Formula  Symmetry  Theory  Result
Ac₃WO₆Cl₃  No. 176  DFT-r2SCAN  magnitude of the O quadrupole coupling constant 2.60 MHz; highest-frequency O NQR line 0.706 MHz; Cl-site Vzz -2.88 ×10²¹ V/m²; EFG asymmetry parameter η at the Cl site 0.45; magnitude of the Cl quadrupole coupling constant 5.68 MHz; highest-frequency Cl NQR line 2.93 MHz
intermetallic LaCuZn₂Ga  No. 44  DFT-r2SCAN  magnitude of the Cu quadrupole coupling constant 7.32 MHz; highest-frequency Cu NQR line 3.74 MHz; Ga-site Vzz -4.30 ×10²¹ V/m²; EFG asymmetry parameter η at the Ga site 0.64; magnitude of the Ga quadrupole coupling constant 17.8 MHz; highest-frequency Ga NQR line 9.46 MHz
intermetallic Y₂Rh₂In  No. 15  DFT-r2SCAN  magnitude of the In quadrupole coupling constant 221 MHz; highest-frequency In NQR line 36.8 MHz
copper indium uranium selenide CuInUSe₃  No. 63  r²SCAN+rVV10  magnitude of the In quadrupole coupling constant 25.5 MHz; highest-frequency In NQR line 4.17 MHz
NaLiZn2Br6  C2/c  r²SCAN+rVV10  magnitude of the Li quadrupole coupling constant 0.085 MHz; highest-frequency Li NQR line 0.043 MHz; Zn-site Vzz -2.44 ×10²¹ V/m²; EFG asymmetry parameter η at the Zn site 0.77; magnitude of the Zn quadrupole coupling constant 7.19 MHz; highest-frequency Zn NQR line 1.97 MHz
K₅CoO₂Te  No. 123  r²SCAN+rVV10  magnitude of the O quadrupole coupling constant 0.379 MHz; highest-frequency O NQR line 0.114 MHz; Te-site Vzz 1.23 ×10²¹ V/m²; EFG asymmetry parameter η at the Te site 0.00
HfZrTiNiPd₃As₄  No. 6  DFT-r2SCAN  magnitude of the Zr quadrupole coupling constant 11.4 MHz; highest-frequency Zr NQR line 3.41 MHz; Ti-site Vzz -0.91 ×10²¹ V/m²; EFG asymmetry parameter η at the Ti site 0.61; magnitude of the Ti quadrupole coupling constant 5.41 MHz; highest-frequency Ti NQR line 1.11 MHz
gallium bismuth arsenide Ga₂BiAs  No. 160  r²SCAN+rVV10  magnitude of the As quadrupole coupling constant 32.7 MHz; highest-frequency As NQR line 16.4 MHz
cobalt manganese oxide CoMn₃O₈  No. 166  r²SCAN+U+rVV10  magnitude of the Mn quadrupole coupling constant 18.3 MHz; highest-frequency Mn NQR line 5.47 MHz
Mg2Pd5Al  Pbam  DFT-r2SCAN  magnitude of the Al quadrupole coupling constant 5.00 MHz; highest-frequency Al NQR line 1.49 MHz
KScUSe5  Cmcm  r²SCAN+rVV10  magnitude of the Sc quadrupole coupling constant 8.95 MHz; highest-frequency Sc NQR line 1.90 MHz
La3Pd2AgIn3  P-62m  DFT-r2SCAN  magnitude of the Pd quadrupole coupling constant 270 MHz; highest-frequency Pd NQR line 81.0 MHz; Ag-site Vzz 1.62 ×10²¹ V/m²; EFG asymmetry parameter η at the Ag site 0.00; In-site Vzz -8.36 ×10²¹ V/m²; EFG asymmetry parameter η at the In site 0.32
RbBiZn2Br8  R-3  r²SCAN+rVV10  magnitude of the Bi quadrupole coupling constant 6.89 MHz; highest-frequency Bi NQR line 1.15 MHz; Zn-site Vzz -4.46 ×10²¹ V/m²; EFG asymmetry parameter η at the Zn site 0.00; magnitude of the Zn quadrupole coupling constant 13.2 MHz; highest-frequency Zn NQR line 3.95 MHz
ordered Hf₀.₅Ti₀.₅P  No. 186  DFT-r2SCAN  magnitude of the Ti quadrupole coupling constant 11.9 MHz; highest-frequency Ti NQR line 2.54 MHz
K₂Hf(BO₃)₂  No. 166  DFT-r2SCAN  magnitude of the Hf quadrupole coupling constant 293 MHz; highest-frequency Hf NQR line 62.7 MHz; B-site Vzz 2.70 ×10²¹ V/m²; EFG asymmetry parameter η at the B site 0.00; magnitude of the B quadrupole coupling constant 2.65 MHz; highest-frequency B NQR line 1.33 MHz
Re₂NS₂Cl₁₁  No. 15  r²SCAN+rVV10  magnitude of the N quadrupole coupling constant 3.81 MHz; highest-frequency N NQR line 2.90 MHz; S-site Vzz 20.1 ×10²¹ V/m²; EFG asymmetry parameter η at the S site 0.85; magnitude of the S quadrupole coupling constant 33.7 MHz; highest-frequency S NQR line 18.8 MHz